According to r2SCAN+D3(BJ), Sn$_3$Hf$_2$Te$_{10}$ (P$\bar{3}$m1) (+2% (0001) biaxial strain, out-of-plane dimension fixed) has a mean nearest-neighbor separation of 2.940 angstrom, a minimum first-shell coordination distance d$_{min}$ of Sn of 2.955 angstrom and a maximum first-shell bond length around tin of 2.960 angstrom.